DFT results

Task: estimate the PBE result for tetragonal CdZn4Se5 (I-4m2, tetragonal).
Answer: unit cell volume (20 atoms) 495.1 Å³ and volume per atom 24.75 Å³

Q: What does HSE06 give for AlNbO4 (F-43m)?
A: The unit cell volume is 561.7 Å³ and the number of atoms in the cell is 24.

Q: What does r²SCAN give for tetragonal Zr3SiO8 (I-42m, tetragonal)?
A: The unit cell volume is 257.8 Å³, the number of atoms in the cell is 24 and the volume per atom is 10.74 Å³.

Q: What does r²SCAN give for Fr8Pd4SbAs3 (Imm2)?
A: The unit cell volume is 1276 Å³ and the number of atoms in the cell is 32.

Q: What does PBE0 give for fluorite titania?
A: The unit cell volume (12 atoms) is 108.9 Å³.

Q: What does PBEsol give for tetragonal LiLa2CuO2Se2 (P-4m2, tetragonal)?
A: The unit cell volume (8 atoms) is 142.0 Å³.

Q: What does SevenNet-l3i5 (machine-learned potential) give for cubic Ag3TlZrS4 (P-43m, cubic)?
A: The unit cell volume is 256.6 Å³ and the number of atoms in the cell is 9.

Q: What does r²SCAN+rVV10 give for tetragonal Ag2SrO2 (I41/amd, tetragonal)?
A: The unit cell volume is 326.4 Å³, the number of formula units Z is 4 and the volume per atom is 16.32 Å³.

Q: What does r²SCAN give for monoclinic MgHf2N3 (C2/m, monoclinic)?
A: The unit cell volume (24 atoms) is 270.0 Å³ and the volume per atom is 11.25 Å³.

Q: What does r²SCAN give for tetragonal ZrMn2GaGe (I4mm, tetragonal)?
A: The unit cell volume (Z = 2) is 164.8 Å³.

Task: estimate the r²SCAN result for GaTi2V2S8 (Imm2).
Answer: unit cell volume (Z = 2) 488.8 Å³

Q: What does r²SCAN give for cubic Sc7HfIr16Al8 (Fm-3m, cubic)?
A: The unit cell volume is 1919 Å³ and the number of atoms in the cell is 128.

Task: estimate the r²SCAN result for tetragonal strontium aluminum tantalate (Sr2AlTaO6) (I4/m, tetragonal).
Answer: unit cell volume 236.1 Å³ and number of formula units Z 2

Task: estimate the r²SCAN result for tetragonal Mg2RuO4 (P4122, tetragonal).
Answer: unit cell volume 303.0 Å³ and number of atoms in the cell 28

Q: What does PET-MAD-S 1.6 (machine-learned potential) give for orthorhombic VMoSi2 (Pmmm, orthorhombic)?
A: The unit cell volume is 53.51 Å³ and the number of atoms in the cell is 4.

Task: estimate the r²SCAN+rVV10 result for tetragonal Na2PbO(OH)2 (P4/nmm, tetragonal).
Answer: unit cell volume 204.5 Å³ and number of formula units Z 2

Task: estimate the PBEsol result for InGa4N2As3 (R3m).
Answer: unit cell volume (hexagonal axes) 563.0 Å³, number of formula units Z 3 and volume per atom 18.77 Å³

Task: estimate the r²SCAN+rVV10 result for monoclinic Ta2WS6 (C2/m, monoclinic).
Answer: unit cell volume (18 atoms) 351.2 Å³

Task: estimate the PBEsol result for AgMgInS3 (Cm).
Answer: unit cell volume (Z = 2) 281.1 Å³

Task: estimate the rVV10 result for cubic Ni2TiAl (Fm-3m, cubic).
Answer: unit cell volume (Z = 4) 206.9 Å³

Q: What does PBE+D3(BJ) give for trigonal CuSbCl2I2 (P3m1, trigonal)?
A: The unit cell volume (Z = 1) is 167.0 Å³.

Q: What does r²SCAN give for Al4B6O15 (R3)?
A: The unit cell volume (hexagonal axes) is 734.2 Å³, the number of formula units Z is 3 and the volume per atom is 9.790 Å³.

Task: estimate the vdW-DF-cx result for Li2PdIn (F-43m).
Answer: unit cell volume (Z = 4) 260.6 Å³

Q: What does PBEsol give for rhombohedral AgScSe2 (R-3m, rhombohedral)?
A: The unit cell volume (hexagonal axes, 12 atoms) is 305.8 Å³.